First-principles data

DFT-r2SCAN predicts that Ga2AlAsP2 (space group C2221) (remark: without LO-TO splitting) has a highest phonon wavenumber at q = 0 (without LO–TO splitting) of 438 cm-1. r2SCAN+U predicts that AlVMoO$_6$ (space group P4$_2$nm) has a minimum aluminum–oxygen bond distance d$_{min}$ of 1.87 Å, a minimum vanadium–oxygen bond distance d$_{min}$ of 1.89 Å and a minimum molybdenum–oxygen bond distance d$_{min}$ of 1.91 Å. r2SCAN+rVV10 predicts that C$_4$H$_4$BrN$_2$O$_3$Rb (space group P2$_1$/c) has a formation energy of -0.8 eV per atom. dielectric-dependent PBE0 predicts that the GaN/P$_{0.9}$La$_{0.1}$O$_{2.4}$ interface (remark: a learned potential made the glass) has a calculated E$_g$ of the dielectric of 8.620 eV.